Simulation summary

Q: What does r2SCAN give for monoclinic Co₃NiAs₄ (Pm, #6)?
A: The Co-3d N(EF) per eV per Co atom is 0.49, the Ni-3d N(EF) per eV per Ni atom is 0.37, the As-4s N(EF) per eV per As atom is 0.038 and the As-4p N(EF) per eV per As atom is 0.21.

Task: estimate the r2SCAN result for cubic Ag₂As₂O₇ (Fd-3m, #227).
Answer: average phonon wavenumber 361 cm-1, Debye temperature from the mean lattice vibrational frequency 692 K, width of the largest phonon bandgap 0 cm-1, zero-point energy 67.1 meV atom⁻¹ and specific heat capacity at constant volume cV (T = 298 K) 0.438 J/g·K

Task: estimate the PBEsol result for orthorhombic FeRuN₄ (P2₁2₁2, #18) (2 + 2 superlattice).
Answer: formation energy per atom 0.1 eV/atom

Task: estimate the r2SCAN result for Sc6AsSe2S3 (C2/m).
Answer: Sc-3d N(EF) per eV per Sc atom 0.76, As-4s N(EF) per eV per As atom 0.003, As-4p N(EF) per eV per As atom 0.077, Se-4p N(EF) per eV per Se atom 0.068 and S-3p N(EF) per eV per S atom 0.038

Task: estimate the r2SCAN+rVV10 result for BaGa4Se7 (Pc).
Answer: bulk modulus K 36 GPa

Q: What does SevenNet-0+D3(BJ) (machine-learned potential) give for rhombohedral ordered Y₂Hf₀.₅Ti₁.₅O₇ (R-3m, #166)?
A: The formation energy per atom is -3.5 eV/atom.

Task: estimate the r2SCAN result for the point defect V(Mn)⁰ in tetragonal CaMn₂Ge₂ (I4/mmm, #139) (Mn-rich).
Answer: formation enthalpy 1.4 eV

Task: estimate the r2SCAN+U result for SrWF6 (R-3).
Answer: VB effective density of states at 300 K 1.1e+21 per cm³ and ΔE to next VB (same spin) 0.00 eV

Task: estimate the G₀W₀@HSE06 result for rhombohedral HgNiTi₂O₆ (R-3, #148) (start: HSE06).
Answer: bandgap from single-shot GW on top of HSE06 3.93 eV, smallest direct QP gap between same-spin bands from one-shot GW on HSE06 4.12 eV, exchange splitting of the conduction band minimum from G0W0 on top of HSE06 0.00 eV and exchange splitting of the valence band maximum from G0W0 on top of HSE06 0.05 eV

Q: What does r2SCAN+U give for triclinic Ba₂Cu₂NbF₁₂ (P-1, #2)?
A: The ρ_calc is 5.03 g/cm3 and the E_hull (compound itself excluded from the hull) is 95 meV atom⁻¹.

Task: estimate the r2SCAN result for orthorhombic SrNiSn₄ (Cmcm, #63).
Answer: DOS at EF 0.49 per eV per atom

Task: estimate the r2SCAN result for AgGa5Al2 (P1).
Answer: L* value 92, CIELAB a* 0.00, CIELAB b* -1 and chroma in the CIE L*a*b* colour space 1